Calculated properties

crystal, space group, functional, result
BiK3La2Te6, "C2/m, no. 12", r²SCAN+rVV10, average Bader volume per K atom 22.7 Å^3; average Bader volume per La atom 23.8 Å^3; average Bader volume per Bi atom 26.8 Å^3; average Bader volume per Te atom 51.8 Å^3
ZnPd(NH3)4(C2O4)2·4H2O, "I222, no. 23", r²SCAN+rVV10, average Bader volume per N atom 15.4 Å^3; average Bader volume per H atom 2.5 Å^3; average Bader volume per Zn atom 8.6 Å^3; average Bader volume per Pd atom 21.7 Å^3; average Bader volume per C atom 5.4 Å^3; average Bader volume per O atom 17.6 Å^3
Co7Mg4P6, "Im-3m, no. 229", r²SCAN, average Bader volume per Mg atom 4.9 Å^3; average Bader volume per Co atom 12.0 Å^3; average Bader volume per P atom 16.8 Å^3
BaCu2Ga2, "I4/mmm, no. 139", r²SCAN, average Bader volume per Ba atom 27.5 Å^3; average Bader volume per Cu atom 17.7 Å^3; average Bader volume per Ga atom 22.5 Å^3
FeMn2V8, "C2/m, no. 12", r²SCAN, average Bader volume per V atom 11.6 Å^3; average Bader volume per Mn atom 14.6 Å^3; average Bader volume per Fe atom 15.4 Å^3
Lu4O12Zr3, "P1, no. 1", r²SCAN, average Bader volume per Lu atom 11.8 Å^3; average Bader volume per Zr atom 10.2 Å^3; average Bader volume per O atom 13.6 Å^3
CaMnO48P12Ti8, "R-3, no. 148", r²SCAN+U, average Bader volume per Ca atom 13.4 Å^3; average Bader volume per Mn atom 11.8 Å^3; average Bader volume per Ti atom 6.7 Å^3; average Bader volume per P atom 2.8 Å^3; average Bader volume per O atom 15.8 Å^3
InRhSm, "P-62m, no. 189", r²SCAN, average Bader volume per Sm atom 18.9 Å^3; average Bader volume per Rh atom 24.6 Å^3; average Bader volume per In atom 22.0 Å^3
FrPt2Te3, "R-3m, no. 166", r²SCAN+rVV10, average Bader volume per Fr atom 42.7 Å^3; average Bader volume per Pt atom 23.7 Å^3; average Bader volume per Te atom 36.2 Å^3
CoRh9V2, "P4/mmm, no. 123", r²SCAN, average Bader volume per V atom 9.0 Å^3; average Bader volume per Co atom 10.4 Å^3; average Bader volume per Rh atom 14.7 Å^3
γ-nitrogen, -, r²SCAN+rVV10, average Bader volume per N atom 19.1 Å^3
Al9Au2Ba3, "Immm, no. 71", r²SCAN, average Bader volume per Ba atom 28.9 Å^3; average Bader volume per Au atom 37.6 Å^3; average Bader volume per Al atom 19.9 Å^3
Ca3PSb, "Cm, no. 8", r²SCAN+rVV10, average Bader volume per Ca atom 16.2 Å^3; average Bader volume per Sb atom 59.2 Å^3; average Bader volume per P atom 47.3 Å^3
TlPbUCl6, P-31c, r²SCAN+U, average Bader volume per Tl atom 34.5 Å^3; average Bader volume per Pb atom 24.7 Å^3; average Bader volume per U atom 22.0 Å^3; average Bader volume per Cl atom 36.8 Å^3
AuZnZr, "P-62m, no. 189", r²SCAN, average Bader volume per Zr atom 14.4 Å^3; average Bader volume per Au atom 25.0 Å^3; average Bader volume per Zn atom 15.2 Å^3
Al7Ca3Ni4, "C2/m, no. 12", r²SCAN, average Bader volume per Ca atom 13.0 Å^3; average Bader volume per Ni atom 26.0 Å^3; average Bader volume per Al atom 13.8 Å^3
CaZn2, "P63/mmc, no. 194", r²SCAN, average Bader volume per Ca atom 14.5 Å^3; average Bader volume per Zn atom 21.9 Å^3
Al2CaPt7Sr2, "R-3m, no. 166", r²SCAN, average Bader volume per Sr atom 17.3 Å^3; average Bader volume per Ca atom 13.5 Å^3; average Bader volume per Pt atom 24.0 Å^3; average Bader volume per Al atom 5.5 Å^3
KLiCrCl6, C2, r²SCAN+U+rVV10, average Bader volume per K atom 21.6 Å^3; average Bader volume per Li atom 3.4 Å^3; average Bader volume per Cr atom 8.5 Å^3; average Bader volume per Cl atom 31.2 Å^3
Ag3Cl8Re, "C222, no. 21", r²SCAN+rVV10, average Bader volume per Ag atom 18.8 Å^3; average Bader volume per Re atom 13.1 Å^3; average Bader volume per Cl atom 27.7 Å^3
Na3Pb2Se6Ta, "C2/m, no. 12", r²SCAN+rVV10, average Bader volume per Na atom 9.8 Å^3; average Bader volume per Pb atom 24.7 Å^3; average Bader volume per Ta atom 13.8 Å^3; average Bader volume per Se atom 35.1 Å^3
Bi5Mg4Rh2, "P2/m, no. 10", r²SCAN, average Bader volume per Mg atom 7.1 Å^3; average Bader volume per Rh atom 28.3 Å^3; average Bader volume per Bi atom 36.1 Å^3
Cl4CuIn, "I-4, no. 82", r²SCAN+rVV10, average Bader volume per Cu atom 14.6 Å^3; average Bader volume per In atom 17.2 Å^3; average Bader volume per Cl atom 29.7 Å^3
MoO7Sr3Ti, "Imm2, no. 44", r²SCAN+U, average Bader volume per Sr atom 16.4 Å^3; average Bader volume per Ti atom 6.7 Å^3; average Bader volume per Mo atom 9.9 Å^3; average Bader volume per O atom 13.5 Å^3